Computed values

[DFT-r2SCAN] CoPd3Ge4 [Pm]: E above hull = 18 meV/atom, crystal binding energy relative to isolated atoms = 4.39 eV atom⁻¹, total density of states (TDOS) at E_F = 0.28 per eV per atom, bare Sommerfeld coefficient = 5.20 mJ/(mol K²), mass density = 9.04 g cm⁻³